DFT results

## Ag2CuAsS4 (space group I-4)
r2SCAN results
heat capacity C_v at 50 K: 70.4 J/(mol K)
heat capacity C_v at 100 K: 120.8 J/(mol K)
heat capacity C_v at 200 K: 168.8 J/(mol K)
heat capacity C_v at 298 K: 184.0 J/(mol K)
heat capacity C_v at 600 K: 195.2 J/(mol K)
heat capacity C_v at 1000 K: 198.4 J/(mol K)

## SnB₄S₇ (space group Pmn2₁)
r2SCAN results
heat capacity C_v at 50 K: 31 J/(mol K)
heat capacity C_v at 100 K: 86 J/(mol K)
heat capacity C_v at 200 K: 172 J/(mol K)
heat capacity C_v at 298 K: 221 J/(mol K)
heat capacity C_v at 600 K: 274 J/(mol K)
heat capacity C_v at 1000 K: 289 J/(mol K)

## CsCl-type LaTl (space group Pm-3m)
r2SCAN results
heat capacity C_v at 50 K: 36.2 J/(mol K)
heat capacity C_v at 100 K: 45.6 J/(mol K)
heat capacity C_v at 200 K: 48.8 J/(mol K)
heat capacity C_v at 298 K: 49.4 J/(mol K)
heat capacity C_v at 600 K: 49.8 J/(mol K)
heat capacity C_v at 1000 K: 49.8 J/(mol K)

## orthorhombic Cs₂MoO₄
r2SCAN results
heat capacity C_v at 50 K: 72.8 J/(mol K)
heat capacity C_v at 100 K: 100.8 J/(mol K)
heat capacity C_v at 200 K: 127.4 J/(mol K)
heat capacity C_v at 298 K: 142.1 J/(mol K)
heat capacity C_v at 600 K: 162.4 J/(mol K)
heat capacity C_v at 1000 K: 170.1 J/(mol K)

## lithium lanthanum sulfide LiLaS₂ (space group P2₁/c)
r2SCAN results
heat capacity C_v at 50 K: 21.6 J/(mol K)
heat capacity C_v at 100 K: 52.8 J/(mol K)
heat capacity C_v at 200 K: 80.8 J/(mol K)
heat capacity C_v at 298 K: 90.0 J/(mol K)
heat capacity C_v at 600 K: 97.2 J/(mol K)
heat capacity C_v at 1000 K: 98.8 J/(mol K)

## TlFeS2 (space group C2/m)
r2SCAN results
heat capacity C_v at 50 K: 41.2 J/(mol K)
heat capacity C_v at 100 K: 62.4 J/(mol K)
heat capacity C_v at 200 K: 84.4 J/(mol K)
heat capacity C_v at 298 K: 92.0 J/(mol K)
heat capacity C_v at 600 K: 97.6 J/(mol K)
heat capacity C_v at 1000 K: 98.8 J/(mol K)

## lanthanum manganese gallium sulfide La₃MnGaS₇ (space group P6₃)
r2SCAN results
heat capacity C_v at 50 K: 79 J/(mol K)
heat capacity C_v at 100 K: 175 J/(mol K)
heat capacity C_v at 200 K: 253 J/(mol K)
heat capacity C_v at 298 K: 277 J/(mol K)
heat capacity C_v at 600 K: 294 J/(mol K)
heat capacity C_v at 1000 K: 298 J/(mol K)

## Fe₆GeSi (space group P4/mmm)
r2SCAN results
heat capacity C_v at 50 K: 34.4 J/(mol K)
heat capacity C_v at 100 K: 99.2 J/(mol K)
heat capacity C_v at 200 K: 161.6 J/(mol K)
heat capacity C_v at 298 K: 180.8 J/(mol K)
heat capacity C_v at 600 K: 194.4 J/(mol K)
heat capacity C_v at 1000 K: 197.6 J/(mol K)

## magnesium mercury tin phosphide MgHgSn₂P₄ (space group I-4)
r2SCAN+rVV10 results
heat capacity C_v at 50 K: 56.8 J/(mol K)
heat capacity C_v at 100 K: 103.2 J/(mol K)
heat capacity C_v at 200 K: 159.2 J/(mol K)
heat capacity C_v at 298 K: 178.4 J/(mol K)
heat capacity C_v at 600 K: 193.6 J/(mol K)
heat capacity C_v at 1000 K: 197.6 J/(mol K)

## potassium lead chloride KPb₂Cl₅ (space group P2₁/c)
r2SCAN+rVV10 results
heat capacity C_v at 50 K: 95.2 J/(mol K)
heat capacity C_v at 100 K: 156.0 J/(mol K)
heat capacity C_v at 200 K: 186.4 J/(mol K)
heat capacity C_v at 298 K: 193.6 J/(mol K)
heat capacity C_v at 600 K: 198.4 J/(mol K)
heat capacity C_v at 1000 K: 199.2 J/(mol K)

## NiGa(BO₃)₂ (space group P-1)
r2SCAN+U results
heat capacity C_v at 50 K: 9 J/(mol K)
heat capacity C_v at 100 K: 44 J/(mol K)
heat capacity C_v at 200 K: 110 J/(mol K)
heat capacity C_v at 298 K: 151 J/(mol K)
heat capacity C_v at 600 K: 210 J/(mol K)
heat capacity C_v at 1000 K: 233 J/(mol K)

## AlSiS (space group R-3m)
r2SCAN+rVV10 results
heat capacity C_v at 50 K: 9.6 J/(mol K)
heat capacity C_v at 100 K: 27.0 J/(mol K)
heat capacity C_v at 200 K: 51.3 J/(mol K)
heat capacity C_v at 298 K: 61.8 J/(mol K)
heat capacity C_v at 600 K: 71.1 J/(mol K)
heat capacity C_v at 1000 K: 73.5 J/(mol K)

## strontium magnesium selenide SrMgSe₂ (space group R-3m)
r2SCAN+rVV10 results
heat capacity C_v at 50 K: 34.0 J/(mol K)
heat capacity C_v at 100 K: 70.8 J/(mol K)
heat capacity C_v at 200 K: 90.8 J/(mol K)
heat capacity C_v at 298 K: 95.6 J/(mol K)
heat capacity C_v at 600 K: 98.8 J/(mol K)
heat capacity C_v at 1000 K: 99.2 J/(mol K)

## copper scandium oxide Cu₂Sc₂O₅ (space group Pna2₁)
r2SCAN results
heat capacity C_v at 50 K: 20.7 J/(mol K)
heat capacity C_v at 100 K: 64.8 J/(mol K)
heat capacity C_v at 200 K: 138.6 J/(mol K)
heat capacity C_v at 298 K: 175.5 J/(mol K)
heat capacity C_v at 600 K: 210.6 J/(mol K)
heat capacity C_v at 1000 K: 218.7 J/(mol K)

## Rb₃NpO₄(OH)₂·3H₂O (space group C2/c)
r2SCAN results
heat capacity C_v at 50 K: 103 J/(mol K)
heat capacity C_v at 100 K: 183 J/(mol K)
heat capacity C_v at 200 K: 267 J/(mol K)
heat capacity C_v at 298 K: 319 J/(mol K)
heat capacity C_v at 600 K: 399 J/(mol K)
heat capacity C_v at 1000 K: 445 J/(mol K)

## PrCrTeO₆ (space group P-31c)
r2SCAN+U results
heat capacity C_v at 50 K: 25.2 J/(mol K)
heat capacity C_v at 100 K: 63.0 J/(mol K)
heat capacity C_v at 200 K: 126.0 J/(mol K)
heat capacity C_v at 298 K: 164.7 J/(mol K)
heat capacity C_v at 600 K: 206.1 J/(mol K)
heat capacity C_v at 1000 K: 216.9 J/(mol K)